r2SCAN+rVV10 predicts that Ni3Zr3Sb4(110) surface (space group I-43d) (another cut, no spin) (remark: may be polar) has a specific surface energy of 1.70 J/m².